Within r2SCAN+U, the (001) surface of beta′-MoO3 (P21/c) is found to have a surface ionisation energy of 8.0 eV. When MoO3 (Pnma) is measured, the surface ionisation energy is 9.5 eV.
Within r2SCAN+U, BaNd2NiO5 (No. 71) (evaluated at temperature T = 300 K) is found to have a lattice thermal conductivity along the a axis within a single 100 nm grain of 2.6 W/m·K, a lattice thermal conductivity along the b axis within a single 100 nm grain of 1.7 W/m·K and a lattice thermal conductivity κL of an individual 100 nm crystallite along the c axis of 1.3 W/m·K.
Within r2SCAN + SOC, Ga5As3S3 (Pmm2) is found to have an intrinsic thermopower at 900 K of -199 uV/K.
Within r2SCAN+U+rVV10, RbAgMnCl6 (No. 5) is found to have a convex hull distance ΔE_hull of 67 meV atom⁻¹ and a ρ of 2.92 g/cc.